Calculated properties

compound  space group  theory  σ<sub>abs</sub> at the first P K-edge XAS peak (BSE) [Mb]
PHF<sub>2</sub>  P2<sub>1</sub>/m  the Bethe-Salpeter equation for an X-ray absorption spectrum (on r²SCAN's bands)  0.825